Simulation summary

At the r2SCAN level, trigonal MgPtTeO6 (P-31c) shows an energy above hull of 0.0 meV/atom, a cohesive energy of 4.37 eV/atom, a density of 7.21 g/cm³ and a formation energy with spin-orbit coupling of -1.400 eV/atom.